Calculated properties

compound & space group & functional & energy above the ground-state hull [meV/atom] & cohesive energy of the solid [eV per atom] & DOS at E$_F$ [per eV per atom] & bare electronic specific heat coefficient γ [mJ/(mol K²)] & mass per unit volume [g/cm3] \\
\hline
La$_2$YInO & No. 123 & r2SCAN+rVV10 & 28 & 5.25 & 0.64 & 7.55 & 6.72 \\